DFT results

With r2SCAN+rVV10, we obtain for P-3m1 MgCl2(0001) on a Fm-3m Li2O(111) substrate an interfacial work of separation of 0.196 J/m², a shortest nearest-neighbor distance across the interface of 2.80 Å and an interfacial dipole shift of -0.170 eV.
With r²SCAN, we obtain for Fe6RhPt (space group No. 123) a PDOS(EF) of iron 3d orbitals per eV per atom of Fe of 0.44, a PDOS(EF) of rhodium 4d orbitals per eV per atom of Rh of 0.22 and a PDOS(EF) of platinum 5d orbitals per eV per atom of Pt of 0.39.
Calculations on SrYb(CN2)Cl2 (space group No. 8) with r²SCAN yield an electron occupation of the 5d subshell per ytterbium atom of 0.9, a DOS-weighted average of E − E_VBM over occupied Yb 5d states of -6.81 eV, an electron occupation of the 4f subshell per ytterbium atom of 13.9, a DOS-weighted average of E − E_VBM over occupied Yb 4f states of -0.08 eV, an electron occupation of the 2p subshell per carbon atom of 1.9 and a DOS-weighted average of E − E_VBM over occupied C 2p states of -8.26 eV.
With HSE06, we obtain for NiRh2Pt6 (space group No. 12) a calculated band gap of 0.00 eV.
With r²SCAN, we obtain for ZrH on ZnO(000-1) an interfacial energy of -4.97 J/m².
With r2SCAN+rVV10, we obtain for Pnna BiTaO4(010) on Pca21 ZrO2(210) an interfacial work of separation of 1.33 J/m², a shortest nearest-neighbor distance across the interface of 2.04 Å and an interfacial dipole shift of -1.19 eV.
Calculations on LaYBi2 (space group No. 123) with LDA (VWN) yield a D(E) averaged from about 0.2 eV below to about 0.2 eV above EF of 0.139 states/eV per atom.
Calculations on BaCdSi (space group No. 129) (gap: HSE06, wavelength: 365, period: 100, width: 30, height: 150) with r2SCAN, with independent particles yield a n_film(365 nm) of 2.36 and an Im(ñ) of the film at 365 nm of 3.01.